DFT results

When La₆SbP₂Te₃ in C2/m is calculated with r²SCAN+rVV10, the band centre from the Fermi level (filled shells, Te 5p) is -3.54 eV.

We ran r2SCAN on Y2AuSn2 in C2/m and found that its volume is 25.0 Å³ per atom.

When Nd₂HfS₅ (neodymium hafnium sulfide) in Pnma (600 K) is calculated with r2SCAN, the lattice thermal conductivity is 1.6 W/(m K), the isotopically pure lattice thermal conductivity is 1.6 W/(m K), the lattice thermal conductivity in 100 nm grains is 1.3 W/(m K), the lattice thermal diffusivity is 0.84 mm²/s, the isochoric heat capacity is 1.89 MJ/(m³ K) and the heat capacity weighted anharmonic linewidth percent of frequency is 4.0.

When ZnLiAsO₄ in I-4 (constrained to the LiZnPO₄ lattice) is calculated with MS-PBEl, the theoretical smallest direct gap is 3.813 eV.